Calculated properties

tetragonal Rh3IrAl4 (P4/mmm, no. 123), +2% biaxial strain in the (110) plane
functional: TM
DOS within ~0.2 eV of EF: 0.324 states/eV per atom

rhombohedral Fe3NiSi4 (R3, no. 146), at 2.5 GPa
functional: GAM
DOS within ~0.2 eV of EF: 0.542 states/eV per atom
electron spin polarization in an energy window around EF: -65.26 %
largest local spin magnetic moment μ_spin: 0.820 μ_B